DFT results

Task: estimate the HSE06 result for amorphous As44Se56 (at.%) (remark: a learned potential made the glass).
Answer: calculated energy gap excluding band tails 2.180 eV

Q: What does HSE06 give for amorphous Ge26Te74 (at.%) (remark: a learned potential made the glass)?
A: The calculated energy gap excluding band tails is 1.289 eV.

Q: What does r2SCAN+D3 give for amorphous Ge40Se42S18 (at.%) (remark: a learned potential made the glass)?
A: The calculated energy gap excluding band tails is 1.75 eV.

Task: estimate the HSE06 result for amorphous Ge33Si19Se48 (at.%) (remark: a learned potential made the glass).
Answer: calculated energy gap excluding band tails 1.889 eV